crystal  space group  functional  remark  result
Ga2TaNb2S6 (gallium tantalum niobium sulfide)  R32, no. 155  r2SCAN+rVV10  -  N(E_F) 0.25 per eV per atom
FeBi2HfO6 (iron bismuth hafnium oxide)  P21/c, no. 14  DFT-PBEsol  without LO-TO splitting  top zone-centre optical mode 631 cm^-1
RbHI2  I4/mcm, no. 140  PBEsol+D3(BJ)  -  wavenumber of the lowest-lying optical phonon at the Brillouin zone centre (negative if imaginary) 17.05 cm^-1
SrIrGa  P4/nmm  DFT (r2SCAN)  -  V_zz at the Sr nucleus -2.79 ×10²¹ V/m²; (V_xx − V_yy)/V_zz at the Sr site 0.00; Sr quadrupolar coupling constant C_Q (absolute value) 20.6 MHz; maximum strontium nuclear quadrupole resonance (NQR) frequency 3.43 MHz; V_zz at the Ga nucleus 0.56 ×10²¹ V/m²; (V_xx − V_yy)/V_zz at the Ga site 0.00